SrAlSiH in P3̄m1
functional: r2SCAN+D3
unit-cell volume (8 atoms): 152.2 Å³
volume per atom: 19.03 Å³

ScCrF₅ in C2/m
functional: DFT-PBEsol
unit-cell volume: 212.8 Å³
number of formula units Z: 2

CsW(O₂)F₅ in Cm
functional: r2SCAN+rVV10
unit-cell volume: 297.7 Å³
number of atoms in the cell: 18

BaB2C6 in Amm2
functional: PET-OMat-S (machine-learned potential)
unit-cell volume (18 atoms): 247.0 Å³
volume per atom: 13.72 Å³

WHfMoO₆ in P312
functional: rMS-RPBEl
unit-cell volume (Z = 1): 104.4 Å³

B₇N₅P₂ in I4̄m2
functional: PET-MAD-S 1.6 (machine-learned potential)
unit-cell volume (28 atoms): 204.2 Å³
volume per atom: 7.292 Å³

Mg₂ZnAs₂ in Ibam
functional: PET-OMAD-S (machine-learned potential)
unit-cell volume: 388.8 Å³
number of formula units Z: 4

In₃GaAl₂P₆ in P3m1
functional: PET-OMAD-S (machine-learned potential)
unit-cell volume: 273.8 Å³
number of formula units Z: 1